Calculated properties

Formula  Symmetry  Method  Result
NdAuAl  #194  DFT-PBEsol  volume of the conventional unit cell (Z = 2) 130.0 Å³; volume per atom 21.67 Å³
CaRuO4  #2  DFT-r2SCAN  volume of the unit cell 153.2 Å³; number of formula units Z 2
Zr2CN  #123  DFT-PBE  unit-cell volume (4 atoms) 50.33 Å³
quartz-type GeO2  -  PBEsol+U  cell volume (Z = 3) 121.9 Å³; volume per atom 13.55 Å³
rock-salt CdTe  #225  DFT (LDA)  volume of the unit cell (Z = 4) 212.8 Å³
B2 CoGa  -  MS-PBEl  unit cell volume (2 atoms) 23.11 Å³; volume per atom 11.55 Å³
Li2EuSiS4  #121  DFT-r2SCAN  volume of the unit cell 320.3 Å³; number of atoms in the cell 16; volume per atom 20.02 Å³
Sr2Ga2Te5  Pbca  DFT-r2SCAN  unit cell volume (Z = 8) 2573 Å³
K2MgH4  #139  DFT-r2SCAN  unit-cell volume 218.5 Å³; number of formula units Z 2
Sn2GeSi  R3m  MS1  unit-cell volume (hexagonal axes, 24 atoms) 674.8 Å³; volume per atom 28.12 Å³
Ba2YTaF12  #21  DFT (LDA)  unit cell volume (32 atoms) 464.7 Å³; volume per atom 14.52 Å³
Cu3NiPd2O6  I4122  DFT-r2SCAN  cell volume (48 atoms) 532.8 Å³; volume per atom 11.10 Å³
AgCu2Ru5  #8  DFT-HSE06  cell volume V 216.4 Å³; number of formula units Z 2
Ru2FeNi  #12  DFT-PBEsol  volume of the unit cell 97.11 Å³; number of formula units Z 2; volume per atom 12.14 Å³
ordered MgSe0.5Te0.5  #156  DFT-r2SCAN  cell volume 119.2 Å³; number of atoms in the cell 4; volume per atom 29.79 Å³
monoclinic Cu2GeS3  -  DFT-r2SCAN  volume of the conventional unit cell 438.3 Å³; number of atoms in the cell 24; volume per atom 18.26 Å³
LiGaS2  #8  PET-OMat-S+D3(BJ) (machine-learned potential)  conventional cell volume (8 atoms) 155.3 Å³
Mn5SnO8  C2  r²SCAN+U  unit-cell volume 332.1 Å³; number of formula units Z 2
PbSi3CGe3  #8  DFT-PBEsol  volume of the conventional unit cell 317.6 Å³; number of atoms in the cell 16; volume per atom 19.85 Å³
PdPtF8  #44  BLYP  unit-cell volume 268.0 Å³; number of atoms in the cell 20
Sc2Pd2Ga3Ge  Cm  DFT-r2SCAN  unit cell volume 268.0 Å³; number of formula units Z 2
HfTi2Rh  #71  DFT-r2SCAN  cell volume V (Z = 2) 136.5 Å³
Ni3Ag3Sn2  #25  optB88-vdW  conventional cell volume 130.1 Å³; number of atoms in the cell 8
BaPbTeO6  #149  DFT-r2SCAN  volume of the conventional unit cell 149.9 Å³; number of atoms in the cell 9